Calculated properties

Task: estimate the r2SCAN result for BaY$_2$ZnO$_5$ (space group Pnma).
Answer: electron effective mass for density of states calculations 1.3 m_e, CB effective density of states at 300 K 3.6e+19 cm⁻³, energy separation to the next conduction band 0.00 eV, hole effective mass 1.1 m_e, valence band DOS mass 1.8 m_e and hole effective density of states (Nv) at 300 K 6e+19 cm⁻³

Task: estimate the r2SCAN+U+rVV10 result for Cs$_2$MoI$_2$Cl$_4$ (space group I4/mmm).
Answer: electron effective mass for density of states calculations 5.6 m_e, CB effective density of states at 300 K 3.3e+20 cm⁻³, energy of the next same-spin conduction band above the lowest conduction band 1.11 eV, hole effective mass 2.7 m_e, valence band DOS mass 3.7 m_e and hole effective density of states (Nv) at 300 K 1.8e+20 cm⁻³

Task: estimate the r2SCAN+U result for MnIn2O5 (space group Pnma).
Answer: electron effective mass for density of states calculations 0.91 m_e, CB effective density of states at 300 K 2.2e+19 cm⁻³, energy of the next same-spin conduction band above the lowest conduction band 0.00 eV, hole effective mass 0.93 m_e, valence band DOS mass 3.7 m_e and hole effective density of states (Nv) at 300 K 1.8e+20 cm⁻³

Task: estimate the r2SCAN+rVV10 result for K3ScU2Se6 (space group C2/m).
Answer: electron effective mass for density of states calculations 0.60 m_e, CB effective density of states at 300 K 1.2e+19 cm⁻³, energy of the next same-spin conduction band above the lowest conduction band 0.39 eV, energy of the opposite-spin conduction band minimum above the CBM 0.32 eV, hole effective mass 2.1 m_e and valence band DOS mass 6.0 m_e